1. Ca<sub>5</sub>EuMn<sub>2</sub>N<sub>6</sub> [Pm]: r2SCAN meta-GGA magnetic moment 11.00 μB/formula unit
2. ThPtSi [I4<sub>1</sub>md]: rev-vdW-DF2 magnetic moment per formula unit 0.00 μB
3. TlSrF<sub>3</sub> [R-3m]: r2SCAN meta-GGA magnetic moment 0.00 μB/formula unit
4. Gd<sub>2</sub>Rh<sub>3</sub>Al [R-3m]: DFT (PBEsol) (remark: another spin order may be lower) magnetic moment per formula unit 14.07 μB
5. Chevrel-phase NdMo<sub>6</sub>S<sub>8</sub>: r2SCAN meta-GGA (remark: 4f moments left out) magnetic moment 0.00 μB/formula unit
6. PbAuInO<sub>5</sub> [P-4c2]: r²SCAN+rVV10 net magnetic moment 0.00 μB/formula unit
7. FeCo<sub>2</sub>Ni<sub>2</sub> [Cm]: DFT (PBEsol) (remark: another spin order may be lower) total spin moment per formula unit 6.88 μB
8. SrP<sub>2</sub>N<sub>4</sub> [Imm2]: r2SCAN meta-GGA total magnetic moment per formula unit 0.00 μB
9. Na2LiAlF6 [Fm-3m]: r²SCAN0 net moment 0.00 μB/formula unit
10. CaHfBr6 [P-31m]: PBE0 net moment 0.00 μB/formula unit
11. Ti<sub>7</sub>SnH<sub>2</sub> [Fm-3m]: r2SCAN meta-GGA magnetic moment 0.00 μB/formula unit
12. Li<sub>3</sub>FeO<sub>4</sub> [Pmn2<sub>1</sub>]: DFT (PBE) total spin moment per formula unit 0.00 μB
13. Cs<sub>3</sub>GdO<sub>3</sub> [P-1]: r2SCAN meta-GGA (remark: the magnetic order is undecided) total spin moment per formula unit 0.00 μB
14. MnPtO<sub>3</sub> [R3c]: r2SCAN meta-GGA magnetic moment per formula unit 0.00 μB
15. SrPtAl<sub>2</sub>Si [I4mm]: DFT (PBE) total magnetization 0.00 μB per formula unit
16. perovskite YTiO3 [Pnma]: DFT (PBE) total spin moment per formula unit 1.0 μB
17. Cs<sub>2</sub>RaSrI<sub>6</sub> [P2<sub>1</sub>/c]: r²SCAN+rVV10 net magnetisation per formula unit 0.00 μB
18. Tl<sub>2</sub>TiNb<sub>12</sub>O<sub>33</sub> [Cmmm]: r2SCAN meta-GGA magnetic moment per formula unit 0.00 μB
19. CrReO<sub>4</sub> [Cmmm]: r²SCAN+U total spin moment 0.00 μB/formula unit
20. V4S3Se2Te3 [P3m1]: PBE+D3(BJ) (remark: another spin order may be lower) total magnetization 3.28 μB per formula unit
21. K<sub>3</sub>Ba<sub>5</sub>Cu<sub>10</sub>Te<sub>16</sub> [P4mm]: r2SCAN meta-GGA net moment per formula unit 0.00 μB
22. Ni<sub>2</sub>Cu<sub>4</sub>Al [R3m]: DFT (PBEsol) total magnetic moment 0.23 μB per formula unit
23. SrIn<sub>2</sub>O<sub>4</sub> [Fd-3m]: r2SCAN meta-GGA total magnetic moment 0.00 μB per formula unit
24. Tl<sub>2</sub>ZrTe<sub>3</sub> [P2<sub>1</sub>/m]: r2SCAN meta-GGA total magnetization 0.00 μB per formula unit